{"formula": "PtAu3", "sg": "P-6m2", "case": "(11-20) surface, 8.4 Å film", "xc": "PBEsol", "remark": "doubtful", "electronic density of states near the Fermi level (within about 0.2 eV) [states/eV per atom]": 0.440}
{"formula": "MnFeNi4Ga2", "sg": "#123", "xc": "r2SCAN", "electronic density of states near the Fermi level (within about 0.2 eV) [states/eV per atom]": 0.399, "DOS spin polarization near EF [%]": -11.03, "max. atomic spin moment ms [μ_B]": 3.750, "M_orb for the most magnetic atomic species [μ_B]": 0.017}